Computed values

We ran r2SCAN+rVV10 on orthorhombic MgPtTe<sub>2</sub> (Immm) and found that its ΔE<sub>hull</sub> is 111 meV/atom, its cohesive energy of the solid is 3.84 eV per atom, its total DOS at the Fermi energy is 0.12 per eV per atom, its Sommerfeld parameter γ from the bare DOS at E<sub>F</sub> is 1.12 mJ/(mol K²), its crystal density is 7.33 g/cc and its DFT+SOC formation energy is -0.575 eV per atom.

When tetragonal Hf<sub>5</sub>MoFe<sub>4</sub> (P4/mmm) is calculated with r2SCAN, the ΔE<sub>hull</sub> is 101 meV/atom, the cohesive energy of the solid is 5.69 eV per atom, the total DOS at the Fermi energy is 0.61 per eV per atom, the Sommerfeld parameter γ from the bare DOS at E<sub>F</sub> is 14.5 mJ/(mol K²), the crystal density is 12.52 g/cc and the DFT+SOC formation energy is -0.090 eV per atom.

When YNi4CuSn2 (R-3m) is calculated with r2SCAN, the ΔE<sub>hull</sub> is 91 meV/atom, the cohesive energy of the solid is 4.39 eV per atom, the total DOS at the Fermi energy is 0.51 per eV per atom, the Sommerfeld parameter γ from the bare DOS at E<sub>F</sub> is 9.68 mJ/(mol K²), the crystal density is 8.31 g/cc and the DFT+SOC formation energy is -0.250 eV per atom.

When monoclinic Ba<sub>5</sub>Pt<sub>2</sub>Au<sub>5</sub> (C2/m) is calculated with r2SCAN, the ΔE<sub>hull</sub> is 41 meV/atom, the cohesive energy of the solid is 4.02 eV per atom, the total DOS at the Fermi energy is 0.51 per eV per atom, the Sommerfeld parameter γ from the bare DOS at E<sub>F</sub> is 14.4 mJ/(mol K²), the crystal density is 9.45 g/cc and the DFT+SOC formation energy is -0.770 eV per atom.

We ran r2SCAN on orthorhombic ordered Pd<sub>7</sub>Sb<sub>0.5</sub>As<sub>0.5</sub> (Amm2) and found that its ΔE<sub>hull</sub> is 60 meV/atom, its cohesive energy of the solid is 4.09 eV per atom, its total DOS at the Fermi energy is 0.82 per eV per atom, its Sommerfeld parameter γ from the bare DOS at E<sub>F</sub> is 15.44 mJ/(mol K²), its crystal density is 11.43 g/cc and its DFT+SOC formation energy is -0.160 eV per atom.

We ran r2SCAN+U on rhombohedral NiFe(BO<sub>3</sub>)<sub>2</sub> (R-3) and found that its ΔE<sub>hull</sub> is 51 meV/atom, its total DOS at the Fermi energy is 0.17 per eV per atom, its Sommerfeld parameter γ from the bare DOS at E<sub>F</sub> is 4.1 mJ/(mol K²) and its crystal density is 4.38 g/cc.

We ran r2SCAN on Sr3Cu2As4 (C2/m) and found that its ΔE<sub>hull</sub> is 45 meV/atom, its cohesive energy of the solid is 3.63 eV per atom, its total DOS at the Fermi energy is 0.04 per eV per atom, its Sommerfeld parameter γ from the bare DOS at E<sub>F</sub> is 0.81 mJ/(mol K²) and its crystal density is 5.33 g/cc.

When In4AlS6 (Cc) is calculated with r2SCAN+rVV10, the ΔE<sub>hull</sub> is 106 meV/atom, the cohesive energy of the solid is 3.72 eV per atom, the total DOS at the Fermi energy is 0.15 per eV per atom, the Sommerfeld parameter γ from the bare DOS at E<sub>F</sub> is 3.8 mJ/(mol K²) and the crystal density is 4.05 g/cc.

We ran r2SCAN on orthorhombic Mg<sub>6</sub>Ag<sub>5</sub>Al (Immm) and found that its ΔE<sub>hull</sub> is 24 meV/atom, its cohesive energy of the solid is 2.52 eV per atom, its total DOS at the Fermi energy is 0.24 per eV per atom, its Sommerfeld parameter γ from the bare DOS at E<sub>F</sub> is 6.8 mJ/(mol K²) and its crystal density is 5.43 g/cc.

When tetragonal Zr<sub>2</sub>VPtN (P4/mmm) is calculated with r2SCAN, the ΔE<sub>hull</sub> is 40 meV/atom, the cohesive energy of the solid is 6.54 eV per atom, the total DOS at the Fermi energy is 0.16 per eV per atom, the Sommerfeld parameter γ from the bare DOS at E<sub>F</sub> is 1.90 mJ/(mol K²), the crystal density is 9.41 g/cc and the DFT+SOC formation energy is -1.235 eV per atom.

We ran r2SCAN on orthorhombic CoPd<sub>2</sub>S<sub>2</sub> (Ibam) and found that its ΔE<sub>hull</sub> is 111 meV/atom, its cohesive energy of the solid is 4.06 eV per atom, its total DOS at the Fermi energy is 0.48 per eV per atom, its Sommerfeld parameter γ from the bare DOS at E<sub>F</sub> is 5.65 mJ/(mol K²) and its crystal density is 7.80 g/cc.

When tetragonal Nb<sub>8</sub>Co<sub>2</sub>RhSb<sub>4</sub> (I-42m) is calculated with r2SCAN, the ΔE<sub>hull</sub> is 76 meV/atom, the cohesive energy of the solid is 5.42 eV per atom, the total DOS at the Fermi energy is 0.71 per eV per atom, the Sommerfeld parameter γ from the bare DOS at E<sub>F</sub> is 25.0 mJ/(mol K²), the crystal density is 8.92 g/cc and the DFT+SOC formation energy is -0.313 eV per atom.

When orthorhombic Sc<sub>2</sub>RuGe<sub>2</sub> (Immm) is calculated with r2SCAN, the ΔE<sub>hull</sub> is 91 meV/atom, the cohesive energy of the solid is 5.20 eV per atom, the total DOS at the Fermi energy is 0.48 per eV per atom, the Sommerfeld parameter γ from the bare DOS at E<sub>F</sub> is 5.60 mJ/(mol K²) and the crystal density is 6.33 g/cc.

When Fe5GaAl2 (I4/mmm) is calculated with r2SCAN, the ΔE<sub>hull</sub> is 92 meV/atom, the cohesive energy of the solid is 4.28 eV per atom, the total DOS at the Fermi energy is 0.70 per eV per atom, the Sommerfeld parameter γ from the bare DOS at E<sub>F</sub> is 13.12 mJ/(mol K²) and the crystal density is 6.67 g/cc.

When triclinic NbNi<sub>7</sub>Pt<sub>4</sub> (P-1) is calculated with r2SCAN, the ΔE<sub>hull</sub> is 84 meV/atom, the cohesive energy of the solid is 5.34 eV per atom, the total DOS at the Fermi energy is 0.86 per eV per atom, the Sommerfeld parameter γ from the bare DOS at E<sub>F</sub> is 24.2 mJ/(mol K²), the crystal density is 13.85 g/cc and the DFT+SOC formation energy is -0.188 eV per atom.

When monoclinic AgSn<sub>2</sub>SbTe<sub>4</sub> (P2/m) is calculated with r2SCAN+rVV10, the ΔE<sub>hull</sub> is 31 meV/atom, the cohesive energy of the solid is 3.04 eV per atom, the total DOS at the Fermi energy is 0.17 per eV per atom, the Sommerfeld parameter γ from the bare DOS at E<sub>F</sub> is 3.28 mJ/(mol K²), the crystal density is 6.88 g/cc and the DFT+SOC formation energy is -0.162 eV per atom.